First-principles data

CuNbO3 in C2/m, No. 12
functional: PBEsol
volume of the unit cell (40 atoms): 553.0 Å³

ZrSiO4 in P2, No. 3
functional: PBEsol
cell volume: 340.1 Å³
number of atoms in the cell: 18

BiSc3O6 in R-3m, No. 166
functional: r²SCAN+rVV10
unit-cell volume (hexagonal axes, Z = 3): 377.4 Å³

InZn in I41/amd, No. 141
functional: PET-MAD-S 1.6 (machine-learned potential)
cell volume: 160.4 Å³
number of atoms in the cell: 8

LaAlSeS in Pm, No. 6
functional: BEEF-vdW
unit cell volume: 97.16 Å³
number of formula units Z: 1

CuAuTa2Se5 in P3m1
functional: r²SCAN+rVV10
conventional cell volume: 186.4 Å³
number of atoms in the cell: 9
volume per atom: 20.71 Å³

K6B2AsP3 in P1, No. 1
functional: r2SCAN
unit cell volume (12 atoms): 354.0 Å³

Ta2V2Si4As3P in I4mm, No. 107
functional: r2SCAN
volume of the unit cell: 358.5 Å³
number of formula units Z: 2

BaZn2Bi2 in Fmmm, No. 69
functional: r2SCAN
volume of the conventional unit cell: 566.7 Å³
number of formula units Z: 4

ordered Hf0.5Zr1.5Pd in P4mm, No. 99
functional: PBEsol
unit-cell volume: 115.6 Å³
number of atoms in the cell: 6
volume per atom: 19.26 Å³

Ni2GaAs in Pmn21, No. 31
functional: PET-OMAD-S (machine-learned potential)
unit cell volume (Z = 2): 105.9 Å³

TaMo2N3 in Amm2, No. 38
functional: optB88-vdW
volume of the conventional unit cell (Z = 2): 125.6 Å³

cubic CsCdCl3
functional: PBEsol
cell volume: 141.6 Å³
number of formula units Z: 1

HgTe in P42/mnm, No. 136
functional: Stillinger-Weber (force field)
cell volume V: 290.7 Å³
number of formula units Z: 4

WC-type NbN
functional: PBEsol
unit cell volume (2 atoms): 21.29 Å³
volume per atom: 10.64 Å³

Cs2LuAgBr6 in Fm-3m
functional: PBEsol
unit-cell volume (Z = 4): 1336 Å³
volume per atom: 33.41 Å³

ordered Sc0.5Al0.5N in Pmc21, No. 26
functional: r2SCAN
unit cell volume: 97.04 Å³
number of atoms in the cell: 8

Ti2Ga in I4/mmm, No. 139
functional: r2SCAN
conventional cell volume: 97.02 Å³
number of atoms in the cell: 6
volume per atom: 16.17 Å³

Sr4Pd5ZnP6 in Immm, No. 71
functional: r2SCAN
unit cell volume: 613.8 Å³
number of atoms in the cell: 32

ordered Mg0.25Hg0.75Se0.5Te0.5 in Cmmm, No. 65
functional: PBEsol
conventional cell volume (16 atoms): 398.7 Å³

RuCo3Si8 in Cmmm
functional: r2SCAN
volume of the unit cell (Z = 2): 314.2 Å³

BaMgO2 in P3121, No. 152
functional: r²SCAN+rVV10
volume of the conventional unit cell (Z = 3): 201.6 Å³

TaAu6Ni2 in C2/m
functional: MACE-MPA-0 (machine-learned potential)
volume of the conventional unit cell (18 atoms): 295.2 Å³

HfCoZn in Cmcm
functional: PBEsol
unit-cell volume (Z = 4): 174.9 Å³
volume per atom: 14.57 Å³